{"formula": "Nd2O2Te", "sg": "I4/mmm", "xc": "DFT (r2SCAN)", "electrons per atom (filled shells, Te 5p)": 4.8, "band centre from the valence band top (filled shells, Te 5p) [eV]": -1.63}
{"formula": "VGd2AsO8", "sg": "I-4m2", "case": "1/1 SL", "xc": "DFT-PBEsol", "remark": "doubtful", "mean electron effective mass [m_e]": 4.24}